Calculated properties

crystal; symmetry; theory; remark; net moment per formula unit [μB]
monoclinic Pu₂UTl₂S₆; C2/m, no. 12; r2SCAN+rVV10; -; 12.00
monoclinic ZrCuF₆; C2/m, no. 12; r2SCAN+D3(BJ)-ATM; other calculations of this phase find no net moment; 1.00